Within PBEsol, Sc2S2Se (Immm) is found to have a unit cell volume of 219.3 Å³ and a number of atoms in the cell of 10.
Within r2SCAN, Cr2Ta2O11 (R-3m) is found to have a unit cell volume (hexagonal axes) of 662.4 Å³ and a number of atoms in the cell of 45.
MgInP3O9 (P-6c2) was studied in r2SCAN, where its unit cell volume equals 381.6 Å³ and its number of formula units Z equals 2.
Within r2SCAN, BaPtZn (P6_3/mmc) is found to have a unit cell volume of 156.1 Å³, a number of atoms in the cell of 6 and a volume per atom of 26.02 Å³.
Within r2SCAN, Sr2Au3Sn (Pmm2) is found to have a unit cell volume (Z = 1) of 157.7 Å³ and a volume per atom of 26.28 Å³.
Within OFR2, infinite-layer CaCuO2 is found to have a unit cell volume (Z = 1) of 46.19 Å³ and a volume per atom of 11.55 Å³.
Within r2SCAN, Ir3Si4 (Pnma) is found to have a unit cell volume of 406.3 Å³ and a number of formula units Z of 4.
Within PBE, ZrTi2Nb2N5 (R3m) is found to have a unit cell volume (hexagonal axes, Z = 3) of 317.3 Å³.
Li3AuZnGaAs3 (C222_1) was studied in r2SCAN, where its unit cell volume equals 637.9 Å³ and its number of formula units Z equals 4.
In2TeSe (Cm) was studied in SevenNet-l3i5+D3(BJ) (machine-learned potential), where its unit cell volume (16 atoms) equals 517.8 Å³ and its volume per atom equals 32.37 Å³.
Mg2Zn2SSe3 (P-421m) was studied in HSE06, where its unit cell volume equals 379.3 Å³ and its number of atoms in the cell equals 16.
silver thioaluminate (P3m1) was studied in MACE-MPA-0+D3(BJ) (machine-learned potential), where its unit cell volume (Z = 1) equals 72.27 Å³.
Li2YbGeOS3 (Cm) was studied in r2SCAN, where its unit cell volume equals 281.6 Å³ and its number of atoms in the cell equals 16.
Within vdW-DF2, manganous bromide (P-3m1) (remark: not the ground state) is found to have a unit cell volume (Z = 1) of 87.08 Å³.
IrPd2NiGe2 (P-4m2) was studied in r2SCAN, where its unit cell volume equals 87.42 Å³, its number of formula units Z equals 1 and its volume per atom equals 14.57 Å³.
MgCdSi2As4 (I-4) was studied in HSE06, where its unit cell volume equals 377.9 Å³ and its number of formula units Z equals 2.
Within PBEsol, Ni5Cu3 (Cmmm) is found to have a unit cell volume (Z = 2) of 170.9 Å³.
Ba3Zr2PbO9 (P-3m1) was studied in PBEsol, where its unit cell volume (Z = 1) equals 223.6 Å³.
Within mBEEF, Mo2Ru3Al (P4/mmm) is found to have a unit cell volume of 83.52 Å³ and a number of atoms in the cell of 6.
BaIrIn2 (Cmcm) was studied in PET-MAD-S 1.6 (machine-learned potential), where its unit cell volume equals 422.1 Å³ and its number of formula units Z equals 4.
Within LDA+U, AuCuGa2O4 (P-6m2) is found to have a unit cell volume (Z = 1) of 89.30 Å³ and a volume per atom of 11.16 Å³.
Within PET-OMat-S (machine-learned potential), NaLiSn2Br6 (R3) is found to have a unit cell volume (hexagonal axes) of 987.3 Å³ and a number of formula units Z of 3.
wurtzite GaAs (P63mc) was studied in CHGNet 0.3.0 (machine-learned potential), where its unit cell volume equals 96.26 Å³, its number of formula units Z equals 2 and its volume per atom equals 24.07 Å³.
BiScO2S (P4mm) was studied in r2SCAN, where its unit cell volume (Z = 1) equals 88.63 Å³.
Ge4SSe3 (Pmm2) was studied in rev-vdW-DF2, where its unit cell volume (8 atoms) equals 178.4 Å³ and its volume per atom equals 22.31 Å³.
RuPd4IrSi3 (Amm2) was studied in N12, where its unit cell volume (18 atoms) equals 250.5 Å³ and its volume per atom equals 13.91 Å³.
haydeeite (Cu3Mg(OH)6Cl2) was studied in r2SCAN+U+rVV10, where its unit cell volume (18 atoms) equals 190.1 Å³.
Hf3ZrSe8 (P2/m) was studied in PBE+D3(BJ), where its unit cell volume equals 290.9 Å³, its number of formula units Z equals 1 and its volume per atom equals 24.24 Å³.
CsHg2AlTe4 (I222) was studied in PBEsol, where its unit cell volume (Z = 2) equals 597.6 Å³.
Within rev-vdW-DF2, ZnIn2Te4 (I-4) is found to have a unit cell volume (Z = 2) of 484.6 Å³.
Within r2SCAN, silver pyrotungstate (P-1) is found to have a unit cell volume (Z = 2) of 300.5 Å³ and a volume per atom of 13.66 Å³.
rock-salt lead monotelluride was studied in AM05, where its unit cell volume (8 atoms) equals 270.4 Å³.